DFT results

compound; symmetry; method; remark; result
nickel-copper-aluminum-boron metallic glass (56 at.% Ni, 22 at.% Cu, 5 at.% Al and 17 at.% B); -; r2SCAN meta-GGA; a learned potential made the glass; "density 8.156 g/cm³; mean coordination 11.897; mean bond length 2.417 Å; formation energy -0.080 eV/atom"
ZnH8C6O4; P-1; a fit to the RPA's screening (on r2SCAN's bands); -; inverse range of the screening 1.36 Å⁻¹